Simulation summary

We ran r²SCAN+U+rVV10 on NiPt(NH₃)₄(C₂O₄)₂·4H₂O (I222, #23) and found that its minimum hydrogen–oxygen bond distance d_min is 0.98 angstrom, its minimum nitrogen–hydrogen bond distance d_min is 1.02 angstrom, its minimum carbon–oxygen bond distance d_min is 1.24 angstrom, its minimum nickel–oxygen bond distance d_min is 2.00 angstrom and its minimum nitrogen–platinum bond distance d_min is 2.05 angstrom.
We ran DFT-r2SCAN on ScZr₃Mo₈ (R3m, #160) and found that its Mo–Mo nearest-neighbor distance is 2.68 angstrom, its minimum scandium–molybdenum bond distance d_min is 3.14 angstrom and its minimum zirconium–molybdenum bond distance d_min is 3.14 angstrom.
When Na₈Cu₅O₁₀ (Cm, #8) is calculated with DFT-r2SCAN, the minimum copper–oxygen bond distance d_min is 1.82 angstrom and the minimum sodium–oxygen bond distance d_min is 2.28 angstrom.
When La₂CuZn₃ (Fmmm, #69) is calculated with DFT-r2SCAN, the minimum copper–zinc bond distance d_min is 2.60 angstrom and the minimum lanthanum–zinc bond distance d_min is 3.18 angstrom.
When TlGeVI6 (P312) is calculated with r²SCAN+U+rVV10, the minimum vanadium–iodine bond distance d_min is 2.82 angstrom, the minimum germanium–iodine bond distance d_min is 2.89 angstrom and the minimum thallium–iodine bond distance d_min is 3.38 angstrom.
When Y3Ni4Cu2 (C2/m) is calculated with DFT-r2SCAN, the minimum nickel–copper bond distance d_min is 2.41 angstrom and the minimum yttrium–nickel bond distance d_min is 2.73 angstrom.
We ran DFT-r2SCAN on Zr₁₂TiAl₃ (P4/mmm, #123) and found that its minimum zirconium–aluminum bond distance d_min is 3.09 angstrom, its Zr–Zr nearest-neighbor distance is 3.09 angstrom and its minimum zirconium–titanium bond distance d_min is 3.10 angstrom.
We ran DFT-r2SCAN on Y₂Sc₂CSb₂ (I4/mmm, #139) and found that its minimum scandium–carbon bond distance d_min is 2.24 angstrom, its minimum yttrium–carbon bond distance d_min is 2.53 angstrom and its minimum scandium–antimony bond distance d_min is 3.12 angstrom.
We ran r²SCAN+rVV10 on RbSnSbTe₃ (P2₁/m, #11) and found that its minimum tin–tellurium bond distance d_min is 2.86 angstrom, its minimum antimony–tellurium bond distance d_min is 2.94 angstrom and its minimum rubidium–tellurium bond distance d_min is 3.67 angstrom.
We ran DFT-r2SCAN on TiGe (Pnma) and found that its Ge–Ge nearest-neighbor distance is 2.57 angstrom and its minimum titanium–germanium bond distance d_min is 2.57 angstrom.
We ran r²SCAN+rVV10 on SrCuScTe₂Se (Cmcm, #63) and found that its minimum copper–selenium bond distance d_min is 2.46 angstrom, its minimum copper–tellurium bond distance d_min is 2.59 angstrom, its minimum scandium–selenium bond distance d_min is 2.78 angstrom and its minimum strontium–selenium bond distance d_min is 3.14 angstrom.
When CrTiN (P4/nmm, #129) is calculated with DFT-r2SCAN, the minimum chromium–nitrogen bond distance d_min is 1.96 angstrom and the minimum titanium–nitrogen bond distance d_min is 2.06 angstrom.